Calculated properties

With r2SCAN+U, we obtain for EuCrGeO5 (space group Pbam) an electron effective mass along the b axis of 28 mₑ.